Calculated properties

## monoclinic La3Al2I4 in #11
r²SCAN, from the optical spectrum results
free-carrier plasma frequency ω_p: 1.59 eV

## Zr2Zn in I4/mmm
r²SCAN, from the optical spectrum results
free-carrier plasma frequency ω_p: 4.29 eV

## cubic Li3MgHf12N16 in #229
r²SCAN, from the optical spectrum results
free-carrier plasma frequency ω_p: 5.49 eV

## monoclinic Pd7Se2 in #14
r²SCAN, from the optical spectrum results
free-carrier plasma frequency ω_p: 2.42 eV